First-principles data

Q: What does r2SCAN+rVV10, harmonic give for CdIn3Sb3Te [R3m] (element: Te)?
A: The root-mean-square displacement of Te along one axis at 298 K by r2SCAN with dispersion forces is 0.1237 Å.

Q: What does r²SCAN give for Mn$_2$CrVSe$_6$ [No. 146] (at 600 kelvin) (remark: metallic, and in good metals electrons carry most of the heat; the lattice part leaves out scattering by electrons, so may be too high)?
A: The lattice thermal conductivity is 2.4 W/(m K), the isotopically pure lattice thermal conductivity is 2.4 W/(m K), the lattice thermal conductivity in 100 nm grains is 1.9 W/(m K), the lattice thermal diffusivity is 1.2 mm²/s, the isochoric heat capacity is 1.99 MJ/(m³ K) and the heat capacity weighted anharmonic linewidth percent of frequency is 2.9.

Task: estimate the vdW-DF3-opt1 result for LaBr$_2$ (lanthanum dibromide) [No. 160].
Answer: mean Fermi velocity 1.121 10⁵ m/s

Q: What does r2SCAN+rVV10 give for Ti(0001) bonded to MgB-terminated MgB$_2$(10−14)?
A: The spacing is 1.52 Å.

Q: What does r2SCAN+rVV10, against HSE06's band edges give for the H interstitial in Ca$_4$BiI$_5$ [No. 12]?
A: The defect's donor level, below the conduction-band bottom is 1.31 eV, the defect's acceptor level, above the valence-band top is 0.65 eV and the defect's deepest level, from the nearer band edge is 0.65 eV.

Q: What does r2SCAN+rVV10 with HSE06 band edges give for Cd-site Li in Cd$_2$ZnSe$_2$S [No. 36] (remark: further charges may be stable)?
A: The transition level above valence band (0/-1) is 0.16 eV and the transition level below conduction band (0/-1) is 1.86 eV.

Task: estimate the r²SCAN result for WFe4Ru [F-43m].
Answer: mean Bader basin volume (W) 15.7 Å³, mean Bader basin volume (Fe) 10.8 Å³ and mean Bader basin volume (Ru) 16.4 Å³

Task: estimate the HSE06 result for PuZnPO [R-3m].
Answer: calculated band gap 1.6 eV

Task: estimate the r2SCAN+U result for Ba$_3$NiGe$_2$O$_8$ [No. 164].
Answer: bulk modulus 98 GPa

Task: estimate the r²SCAN result for the KSbO3-type Bi$_3$Ir$_3$O$_{11}$(110) surface.
Answer: surface energy 1.2 J/m2

Task: estimate the r²SCAN result for Sc$_4$ZrCo [No. 123].
Answer: net moment 0.2 μB/atom

Q: What does r²SCAN give for EuYF$_5$ [No. 15]?
A: The electrons per atom (filled shells, F 2p) is 5.6 and the band centre from the valence band top (filled shells, F 2p) is -7.86 eV.

Q: What does r²SCAN give for Ba3SrNi [Pm-3m]?
A: The reflectance (450 nm) is 56 %, the reflectance (550 nm) is 62 %, the reflectance (633 nm) is 57 % and the reflectance (650 nm) is 57 %.

Q: What does r²SCAN give for ordered In$_{0.2}$Ga$_{0.8}$As [No. 119]?
A: The volume is 24 Å³/atom.

Q: What does HSE06 + SOC give for Al2CTe [I-42d]?
A: The undoped Seebeck coefficient (900 K) is -364 μV/K.

Task: estimate the the study of adsorption in HSE06 (starting from r2SCAN's structures) result for the Li$_8$Th$_3$ZrTe$_{12}$(001) surface [No. 5] (slab: large).
Answer: adsorption energy of CO by HSE06 -0.71 eV

Q: What does r²SCAN give for CaRu2C2 [I4/mmm]?
A: The plasma frequency is 3.44 eV, the rms Fermi velocity is 4.29 ×10⁵ m/s, the resistivity times mean free path is 19.0 ×10⁻¹⁶ Ω m², the lowest plasma frequency is 2.15 eV, the highest plasma frequency is 3.92 eV and the resistivity times mean free path along best axis is 15.0 ×10⁻¹⁶ Ω m².

Q: What does r2SCAN with HSE06 band edges give for an O monovacancy in ordered Hf$_{0.875}$Zr$_{0.125}$O$_2$ [No. 1] (1a site at (0.19, 0.55, 0.4)) (remark: further charges may be stable)?
A: The zero phonon line (hole capture at charge +1) is 3.53 eV, the relaxation energy (hole capture at charge +1) is 1.07 eV, the mean phonon energy (hole capture at charge +1) is 51 meV, the lower bound on the Huang Rhys factor (hole capture at charge +1) is 21.1, the classical barrier to nonradiative capture (hole capture at charge +1) is 1.43 eV and the emission peak if radiative (hole capture at charge +1) is 2.46 eV.

Q: What does r²SCAN give for Ag$_6$ZnIn [No. 148]?
A: The interband ε2 (0.5 eV) is 58, the interband ε2 (0.75 eV) is 26, the interband ε2 (1 eV) is 15, the interband ε2 (1.25 eV) is 18, the interband ε2 (1.5 eV) is 21 and the interband ε2 (2 eV) is 12.

Task: estimate the r2SCAN+rVV10 result for YAlSe$_3$ [No. 6].
Answer: distance to the next valence band 0.01 eV

Task: estimate the r2SCAN with HSE06 band edges result for N-site C in MgB$_9$N [No. 166].
Answer: unpaired electrons (charge +1) 0.00, unpaired electrons (charge 0) 1 and unpaired electrons (charge -1) 0.00

Task: estimate the PBE0 result for the complex formed by Zr-site Ta and Zr-site La in monoclinic zirconia (remark: the host may rearrange around La_Zr–Ta_Zr(+2); the host may rearrange around La_Zr(+1)).
Answer: binding energy (positive if they attract) (La_Zr(+1) + Ta_Zr(+1) → La_Zr–Ta_Zr(+2)) 0.08 eV

Task: estimate the r²SCAN result for TlSe-type KInS$_2$.
Answer: bulk modulus 28 GPa

Task: estimate the r²SCAN result for Mo$_2$MnFe$_3$ [No. 194].
Answer: magnetisation 0.51 T and spin polarisation at Fermi level 19 %

Q: What does r²SCAN give for CuCrTiSe$_4$ [No. 74]?
A: The shear modulus is 32.3 GPa, the Young's modulus is 85.3 GPa, the Poisson ratio is 0.32, the density is 5.55 g/cm³, the hydrostatic bulk modulus is 79.9 GPa and the universal anisotropy index is 0.12.
When CuCrTiSe4 (spinel, Fd-3m) is measured, the density is 5.575 g/cm³ (X-ray density).

Task: estimate the r²SCAN result for the pyrite-type lead dioxide(111) surface (terminated by 3 O, with Pb$_4$O$_2$ beneath).
Answer: tensile surface stress averaged over directions 3.0 N/m

Q: What does r²SCAN give for Sc$_2$PdZn$_6$ [No. 12]?
A: The colour CIELAB (L*) is 79, the colour CIELAB (a*) is 2, the colour CIELAB (b*) is 5 and the colour CIELAB (C*) is 6.

Task: estimate the r²SCAN result for HfTi$_3$C$_2$Sb$_2$ [No. 156].
Answer: elastic constant (C11) 195 GPa, elastic constant (C12) 150 GPa, elastic constant (C13) 96.6 GPa, elastic constant (C33) 246 GPa, elastic constant (C44) 103 GPa and elastic constant (C14) -3.3 GPa

Q: What does r²SCAN give for MgPt2Cu [P4/mmm]?
A: The states at the Fermi level per eV per atom of its element (Pt 5d) is 0.36 and the states at the Fermi level per eV per atom of its element (Cu 3d) is 0.19.

Q: What does r2SCAN + SOC give for holes in Nb$_3$TeCl$_7$ [No. 164] (remark: The undoped crystal's own electrons and holes change the coefficient by 10 μV/K or more up to 10¹⁸ per cm³ at 600 K and up to 10²⁰ at 900 K, and the second set's often at heavier doping and lower temperature too. Those values, of which some even have their sign reversed, hang on the gap, and on giving electrons and holes the same relaxation time. r2SCAN usually makes a gap too narrow. HSE06 gives these bands a gap of 1.57 eV; The holes are so heavy that they may hop rather than move in bands, which the calculation assumes)?
A: The highest power factor over relaxation time (300 K) is 5.1 ×10¹⁰ W/(m K² s), the highest power factor over relaxation time (600 K) is 4.7 ×10¹⁰ W/(m K² s) and the highest power factor over relaxation time (900 K) is 4.0 ×10¹⁰ W/(m K² s).

Q: What does r²SCAN give for the Sr$_4$IrO$_6$(10-11) surface [No. 167] (O-terminated, with 2 Sr beneath, from the bulk band edges)?
A: The surface ionization energy is 2.1 eV.

Q: What does r²SCAN give for the θ-alumina(100) surface [No. 12]?
A: The surface energy is 0.8 J/m2.
When Al2O3 (phase not stated) is measured, the mean surface energy is 0.905 J/m² (face).